DFT results

Compound  Space group  Method  Result
K2MgMo2O8·2H2O  P-1  r2SCAN+rVV10  cell volume (Z = 1) 243.0 Å³; volume per atom 12.79 Å³
BaSiAs2S6  P21/c  r2SCAN  cell volume (40 atoms) 1095 Å³; volume per atom 27.38 Å³
elpasolite Rb2KCrF6  -  PBE+U  cell volume (40 atoms) 730.0 Å³; volume per atom 18.25 Å³
Ba2Cu2ZrS5  C2/m  r2SCAN  cell volume 446.4 Å³; number of atoms in the cell 20; volume per atom 22.32 Å³
PbHfO4  Cmmm  r2SCAN+rVV10  cell volume 158.4 Å³; number of atoms in the cell 12
C3H6Cl6Si3  P-1  r2SCAN+D3(BJ)-ATM  cell volume (36 atoms) 613.7 Å³; volume per atom 17.05 Å³
SnSiGe2  C2/m  PBEsol  cell volume 395.2 Å³; number of formula units Z 4
HfW2N2  Immm  MS-B86bl  cell volume 119.2 Å³; number of atoms in the cell 10
CdI2-type stannic selenide  -  MACE-MPA-0+D3(BJ) (machine-learned potential)  cell volume (Z = 1) 77.31 Å³
InMo3S3  P63/m  r2SCAN  cell volume 291.2 Å³; number of atoms in the cell 14
AlSbO4 (aluminium antimonate)  P63mc  SevenNet-l3i5 (machine-learned potential)  cell volume (12 atoms) 287.3 Å³; volume per atom 23.94 Å³
Cu3Ag2Au4  C2/m  r2SCAN  cell volume 279.9 Å³; number of formula units Z 2; volume per atom 15.55 Å³
TiVIr2  Cmcm  r2SCAN  cell volume (Z = 4) 229.1 Å³
ScInN2  P3m1  PET-MAD-S 1.6 (machine-learned potential)  cell volume 59.86 Å³; number of formula units Z 1; volume per atom 14.96 Å³
LaBi3Ni4O12  P1  r2SCAN+U+rVV10  cell volume (20 atoms) 233.0 Å³; volume per atom 11.65 Å³
Mn2Co4AlGe  R-3m  PET-OMat-S (machine-learned potential)  cell volume (hexagonal axes) 279.5 Å³; number of atoms in the cell 24